Simulation summary

lithium oxide (space group P42/mnm, no. 136) by SevenNet-0 (machine-learned potential) => cell volume V 59.27 Å³, number of atoms in the cell 6, volume per atom 9.878 Å³
europium digermanide (space group P-3m1, no. 164) by PET-OMat-S (machine-learned potential) => conventional cell volume 72.25 Å³, number of atoms in the cell 3